First-principles data

Compound, Space group, System, Method, Lowest optical phonon at the zone centre (negative if imaginary) [cm⁻¹]
ordered OsSi0.75Ge0.25, "R3, No. 146", lattice fixed to that of V4Si3Ge, HSE, 133.0